Interstitial C in amorphous SrTiO3 was studied in HSE06 (remark: this method missed its lab check; a learned potential made the glass; only 3 of 6 sites gave a value), where its 1σ site-to-site variation in the vertical trap level above EV, charge state change +3 to +2 equals 0.20 eV and its 1σ site-to-site variation in the vertical trap level above EV, charge state change 0 to -1 equals 0.03 eV. Within HSE06, V on Si's site in amorphous Si2N2O (remark: this method missed its lab check in oxides; a learned potential made the glass; often inside a band) is found to have a 1σ site-to-site variation in the vertical trap level above EV, charge state change -1 to -2 of 0.35 eV. Within HSE06, an Y atom occupying a Hf site in a-Hf0.1667Si0.1667O0.6667 (remark: this method missed its lab check; a learned potential made the glass; only 3 of 6 sites gave a value) is found to have a 1σ site-to-site variation in the vertical trap level above EV, charge state change 0 to -1 of 0.33 eV and a 1σ site-to-site variation in the vertical trap level above EV, charge state change -1 to 0 of 0.05 eV. A Pt atom occupying a Si site in a-Si0.3333O0.6667 was studied in HSE06 (remark: this method missed its lab check; a learned potential made the glass; HSE06 spreads holes too much in silica), where its 1σ site-to-site variation in the vertical trap level above EV, charge state change +1 to 0 equals 0.15 eV, its 1σ site-to-site variation in the vertical trap level above EV, charge state change 0 to +1 equals 0.09 eV, its 1σ site-to-site variation in the vertical trap level above EV, charge state change 0 to -1 equals 0.62 eV, its 1σ site-to-site variation in the vertical trap level above EV, charge state change -1 to 0 equals 0.25 eV, its 1σ site-to-site variation in the vertical trap level above EV, charge state change -1 to -2 equals 0.40 eV and its 1σ site-to-site variation in the vertical trap level above EV, charge state change -2 to -1 equals 0.58 eV.